First-principles data

Sc3MgIn [Cmcm], (151) surface | r2SCAN | surface energy: 1.19 J/m2
junction between LaInO3 and BaZrO3 (substrate: LaInO3(001)) | a dielectric-dependent hybrid + SOC | hole barrier from the first layer into the second: 0.489 eV | calculated first layer's gap: 4.780 eV | calculated second layer's gap: 5.265 eV
ZnGaF6 [R-3] | r2SCAN | bulk over shear modulus: 1.09 | longitudinal sound speed: 4.42 km/s | transverse sound speed: 2.84 km/s | mean sound speed: 3.12 km/s | Debye temperature: 409 K | minimum lattice thermal conductivity: 1.1 W/(m K)
BaCu3Te3 [P63/m] | r²SCAN+rVV10 | states at Fermi level with spin-orbit coupling: 0.48 per eV per atom
Ca2CuZn [No. 160] | r²SCAN+rVV10 | exfoliation energy: 49.0 meV/Å² | exfoliation energy: 188 meV/atom | layer states at Fermi level: 0.78 per eV per atom | layer work function: 3.05 eV | layer thickness between outermost nuclei: 3.66 Å
hexagonal Mg3BN3, -2% biaxial strain in the (0001) plane | HSE06 | strain normal to the (0001) plane: 0.958 %
SrIr2InSn [No. 129] | r2SCAN | colour CIELAB (L*): 79 | colour CIELAB (a*): 1 | colour CIELAB (b*): 4 | colour CIELAB (C*): 4
MnCo2Al [No. 225] | TM | volume: 11.2 Å³/atom
HfVSn [No. 129], 119Sn Mössbauer spectrum | r2SCAN | isomer shift against CaSnO3 or SnO2 (Sn): 1.60 mm/s | quadrupole splitting (Sn): 0.10 mm/s | field gradient Vzz (Sn): -1.26 ×10²¹ V/m² | field gradient's asymmetry (Sn): 0.00
ZrSe3 [No. 11] | r²SCAN + SOC (remark: The undoped crystal's own electrons and holes change the coefficient by 10 μV/K or more up to 10¹⁸ per cm³ at 600 K and up to 10¹⁹ at 900 K, and the second set's often at heavier doping and lower temperature too. Those values, of which some even have their sign reversed, hang on the gap, and on giving electrons and holes the same relaxation time. r2SCAN usually makes a gap too narrow. HSE06 gives these bands a gap of 0.93 eV) | undoped conductivity over relaxation time (300 K): 9e-05 ×10¹⁸ per Ω m s | undoped conductivity over relaxation time (600 K): 0.060 ×10¹⁸ per Ω m s | undoped conductivity over relaxation time (900 K): 0.66 ×10¹⁸ per Ω m s
TlSc4S3 [No. 194] | the Boltzmann equation for a metal (r²SCAN, scaled by Ziman's formula, with PBEsol's spin-orbit correction) | phonon-limited resistivity at 77 K by Ziman's formula in r2SCAN, with any correction for spin-orbit coupling: 10.14 μΩ cm
Si–N glass (42.9 at.% Si and 57.1 at.% N), H interstitial, mean over sites | HSE06 (remark: this method missed its lab check in oxides; a learned potential made the glass; only 2 of 12 sites gave a value) | vertical level above valence band (charge 0 to +1): 0.14 eV | vertical level below conduction band (charge 0 to +1): 4.14 eV
RuCoCuAl [P4mm], +6.75% shear strain between [001] and [110] | PBEsol+SOC | calculated band gap: 0.00 eV
calcite-type MgCO3 | r²SCAN+rVV10 | net moment: 0.00 μB/atom
Mg2Y2LuIn [No. 164], +1.5% biaxial strain in the (0001) plane, other dimensions held | HSE06 | density of states within about 0.2 eV of the Fermi level: 0.573 states/eV per atom | energy relative to the unstrained cell: 5.185 meV/atom | mean in-plane stress, positive in tension: 2.000 GPa
BaIn2Sn3 [No. 12] | r2SCAN | colour CIELAB (L*): 87 | colour CIELAB (a*): 0.00 | colour CIELAB (b*): 2 | colour CIELAB (C*): 2